| compound | system | method | remark | result |
|---|---|---|---|---|
| Cl interstitial at the interface between GeO₂ and the Ge(111) substrate | 1.79×10¹⁴ per cm² | r2SCAN meta-GGA | another sort of site lies lower; a nearly equal site gives another shift; energies inside the insulator are largely the cost of charging the slab; an idealized interface; this method failed its lab check | energy difference ΔE for Ge-site substitution in bulk-like Ge, measured from the main interface site 1.63 eV; energy of an interstitial in bulk Ge relative to the main interface site 1.75 eV; energy of the interstitial configuration at the interface, measured from the primary interface site 0.00 eV; relative energy of the impurity substituting for O at the interface, referenced to the main interface site -0.32 eV; energy of the interstitial configuration in the interior of the GeO₂ layer, measured from the primary interface site 1.30 eV; E(O site, bulk GeO₂) − E(main interface site) 0.47 eV |
| La replacing Ge or Si at the interface of SiO₂ grown on Si₀.₇₅Ge₀.₂₅(001) | 1.66×10¹⁴ per cm² | r2SCAN meta-GGA | energies inside the insulator are largely the cost of charging the slab; a lone dopant may differ; an idealized interface; this method failed its lab check | E(Ge site, bulk Si₀.₇₅Ge₀.₂₅) − E(main interface site) 1.37 eV; E(Si site, bulk Si₀.₇₅Ge₀.₂₅) − E(main interface site) 1.37 eV; E(Ge site, 6th atomic layer of Si₀.₇₅Ge₀.₂₅) − E(main interface site) 1.37 eV; energy difference (Ge site in the 3rd atomic plane of Si₀.₇₅Ge₀.₂₅ minus main interface site) 1.08 eV; energy with respect to the main interfacial site when replacing silicon in the first atomic layer of Si₀.₇₅Ge₀.₂₅ 0.00 eV; relative energy of the impurity substituting for Si at the interface, referenced to the main interface site 0.07 eV |
| bismuth replacing germanium or silicon at the interface of PtSi(110) on Si₀.₅Ge₀.₅(111) | 1.25×10¹⁴ per cm² | r2SCAN meta-GGA | a lone dopant may differ; an idealized interface; this method failed its lab check | energy with respect to the main interfacial site when replacing germanium in the first atomic layer of Si₀.₅Ge₀.₅ 0.00 eV; energy with respect to the main interfacial site when replacing silicon in the first atomic layer of Si₀.₅Ge₀.₅ 0.07 eV; E(Si site, bulk PtSi) − E(main interface site) 2.02 eV |
| substitutional B on the Al, Ga or In site at the In₀.₅Al₀.₅As/In₀.₅Ga₀.₅As(001) heterointerface | 1.44×10¹⁴ per cm² | r2SCAN meta-GGA | - | E(In site, bulk In₀.₅Ga₀.₅As) − E(main interface site) 0.02 eV; E(Ga site, bulk In₀.₅Ga₀.₅As) − E(main interface site) 0.00 eV; energy with respect to the principal interfacial site when replacing Ga in the eighth atomic plane of In₀.₅Ga₀.₅As 0.00 eV; energy on the In site in the fourth atomic layer of In₀.₅Ga₀.₅As relative to the main interface site 0.03 eV; energy on the Ga site in the fourth atomic layer of In₀.₅Ga₀.₅As relative to the main interface site 0.00 eV; energy for Ga-site substitution in the second In₀.₅Ga₀.₅As atomic layer with respect to the main interfacial site 0.02 eV |
| Nb_Ti at the TiSi(111)/Si(001) interface | 1.12×10¹⁴ per cm² | HSE06 hybrid DFT | an idealized interface; the same calculation in r2SCAN failed its lab check | energy for Ti-site substitution in the second TiSi atomic layer with respect to the main interfacial site 0.00 eV; E(Ti site, bulk TiSi) − E(main interface site) 0.08 eV |